Calculated properties

trigonal WMoTe$_{2}$Se$_{2}$ (space group P3m1, no. 156) / r2SCAN+rVV10 / cell volume: 276.5 Å³ / number of formula units Z: 2
trigonal TlBiCl$_{6}$ (space group P312, no. 149) / optB86b-vdW / unit cell volume: 236.6 Å³ / number of atoms in the cell: 8
ZrTi2FeNi2 (space group P21/m) / MACE-MPA-0 (machine-learned potential) (remark: doubtful) / volume of the unit cell: 174.6 Å³ / number of atoms in the cell: 12
orthorhombic CsAgSe (space group Cmcm, no. 63) / HSE06 / volume of the conventional unit cell (12 atoms): 496.8 Å³
orthorhombic Ag$_{3}$Cl$_{5}$F (space group Imm2, no. 44) / r2SCAN+D3(BJ) / volume of the unit cell (18 atoms): 410.4 Å³
h-WO$_{3}$ (space group P6/mmm, no. 191) / LDA / volume of the unit cell: 178.7 Å³ / number of formula units Z: 3 / volume per atom: 14.89 Å³
β-Zr / r²SCAN / cell volume V (2 atoms): 45.84 Å³
hexagonal LaAuAs (space group P6$_{3}$/mmc, no. 194) / r²SCAN / conventional cell volume: 143.6 Å³ / number of atoms in the cell: 6